DFT results

Formula  Symmetry  Method  Remark  Result
beta-BiI  -  PBE+D3(BJ)  -  cell volume V (Z = 8) 634.0 Å³
dhcp Ag  -  SCC-DFTB (tight binding)  -  conventional cell volume (4 atoms) 77.11 Å³
ferroelectric orthorhombic O2Zr  -  r2SCAN meta-GGA  -  unit cell volume 136.7 Å³; number of atoms in the cell 12; volume per atom 11.39 Å³
Au4Ge4La3Y  C2/m  r2SCAN meta-GGA  -  volume of the conventional unit cell (Z = 2) 560.2 Å³
AlCu2FeO4  P-3m1  r2SCAN meta-GGA  doubtful: the run may have ended in a false, metastable or unconverged electronic or spin state  volume of the unit cell 80.30 Å³; number of formula units Z 1; volume per atom 10.04 Å³
FeH  Fm-3m  r2SCAN meta-GGA  -  unit cell volume 54.56 Å³; number of formula units Z 4
Al2GaInO6  Cm  GGA-PBEsol  -  cell volume 216.6 Å³; number of formula units Z 2
Nb4W3Al  Pmmm  GGA-PBEsol  -  unit cell volume (8 atoms) 132.0 Å³
Br4Cl8Cs3RbTe2  P-4m2  GGA-PBEsol  -  unit cell volume 587.2 Å³; number of formula units Z 1; volume per atom 32.62 Å³
BaK2P6  P6/mmm  r2SCAN+rVV10  -  volume of the unit cell (9 atoms) 261.0 Å³
body-centered cubic Ta  -  GGA-PBE  -  conventional cell volume 36.46 Å³; number of atoms in the cell 2
Nb2PdTe4  C2/m  HSE06 hybrid DFT  -  unit cell volume 329.7 Å³; number of formula units Z 2
Co2FeTi  P4/mmm  r2SCAN meta-GGA  -  cell volume V 49.60 Å³; number of atoms in the cell 4
In4IrLa  Pmma  r2SCAN meta-GGA  -  cell volume 283.2 Å³; number of atoms in the cell 12
Sr3La2I12  P6/m  r2SCAN+rVV10  -  unit cell volume 1127 Å³; number of formula units Z 1
MgCuZn  Imma  mBEEF  -  volume of the unit cell (Z = 4) 177.9 Å³